Simulation summary

Compound & Space group & Theory & Volume of the unit cell (16 atoms) [Å³] \\
\hline
Ta3HfC4 & I4/mmm & r2SCAN & 182.2 \\